Computed values

- NaH2PO4·2H2O in No. 19: DFT (r2SCAN) highest electromechanical coupling k² in the thickness-shear mode 0.3 %, maximum effective transverse piezoelectric coefficient e_31,f 0.07 C/m2, maximum thin-film energy harvesting figure of merit 0.1 GPa